Formula; Space group; Method; Result
W2Pb; I4/mmm; DFT (r2SCAN); "cell volume V 246.4 Å³; number of formula units Z 4"
LaPb3Rh; I4mm, no. 107; DFT (LDA); cell volume V (Z = 2) 262.6 Å³
La2N2S; C2/c, no. 15; r2SCAN+rVV10; unit-cell volume (20 atoms) 378.0 Å³
ZrSn6F16; C2/c; r2SCAN+rVV10; "unit cell volume 1480 Å³; number of atoms in the cell 92"
AlAs3In3Sb; R3m, no. 160; hybrid DFT (HSE06); "conventional cell volume (hexagonal axes) 687.2 Å³; number of formula units Z 3; volume per atom 28.63 Å³"
Co9TiW2; R-3m, no. 166; DFT (r2SCAN); cell volume (hexagonal axes, 36 atoms) 407.9 Å³
BaSrScSbO6; Cm; SevenNet-l3i5 (machine-learned potential); unit cell volume (Z = 2) 278.9 Å³
AuCl6CsCuRb; I-4m2, no. 119; PBEsol+D3(BJ); "volume of the conventional unit cell 493.9 Å³; number of formula units Z 2"